First-principles data

| crystal | space group | system | functional | remark | result |
|---|---|---|---|---|---|
| orthorhombic PbIBr | Pnma | native iodine interstitial, in the growth that favours it most | r2SCAN+rVV10 with HSE06 band edges | further charges may be stable | formation energy in the +3 charge state with the Fermi level at the valence band maximum 0.90 eV; formation energy in the +2 charge state with the Fermi level at the valence band maximum 0.99 eV; formation energy in the +1 charge state with the Fermi level at the valence band maximum 1.36 eV; formation energy in the 0 charge state with the Fermi level at the valence band maximum 3.69 eV; formation energy in the -1 charge state with the Fermi level at the valence band maximum 5.29 eV |
| trigonal Bi₂Mg₄O₉ | P3̄c1 | native bismuth interstitial, in equilibrium with the phases into which the crystal would decompose | r2SCAN with HSE06 band edges | further charges may be stable | formation energy in the +3 charge state with the Fermi level at the valence band maximum -2.33 eV; formation energy in the +2 charge state with the Fermi level at the valence band maximum -0.56 eV; formation energy in the +1 charge state with the Fermi level at the valence band maximum 1.82 eV; formation energy in the 0 charge state with the Fermi level at the valence band maximum 4.63 eV |
| α-PbO | - | lead vacancy, in the growth that favours it most | r2SCAN+rVV10 with HSE06 band edges | further charges may be stable | formation energy in the -2 charge state with the Fermi level at the valence band maximum 3.79 eV |
| orthorhombic SrLuCuS₃ | Cmcm | lutetium vacancy, in the growth that favours it most | r2SCAN with HSE06 band edges | - | formation energy in the -3 charge state with the Fermi level at the valence band maximum 4.46 eV |
| monoclinic SrV₂O₆ | C2/m | oxygen vacancy, site 4i at 0.02 0 0.68, in the growth that favours it most | r2SCAN with HSE06 band edges | further charges may be stable; The perfect crystal gains by a distortion that a defect or a carrier set off in another calculation, so it is probably unstable at 0 K, and these numbers are for the undistorted form | formation energy in the +2 charge state with the Fermi level at the valence band maximum -3.79 eV; formation energy in the +1 charge state with the Fermi level at the valence band maximum -1.62 eV |
| rhombohedral BiSiSe₃ | R3̄ | bromine substituting for selenium, in the growth that favours it most | r2SCAN+rVV10 with HSE06 band edges | - | formation energy in the +1 charge state with the Fermi level at the valence band maximum -0.01 eV; formation energy in the -1 charge state with the Fermi level at the valence band maximum 1.66 eV |
| monoclinic Ga₄SiO₈ | C2/m | oxygen vacancy, site 4i at 0.35 0 0.54, in the growth that favours it most | r2SCAN with HSE06 band edges | further charges may be stable | formation energy in the +2 charge state with the Fermi level at the valence band maximum -3.84 eV; formation energy in the +1 charge state with the Fermi level at the valence band maximum -0.66 eV; formation energy in the 0 charge state with the Fermi level at the valence band maximum 1.72 eV |
| BaAgScSe3 | P21/m | La on Ba's site, in the growth that favours it most | r2SCAN+rVV10 with HSE06 band edges | - | formation energy in the +1 charge state with the Fermi level at the valence band maximum 0.24 eV; formation energy in the 0 charge state with the Fermi level at the valence band maximum 1.62 eV |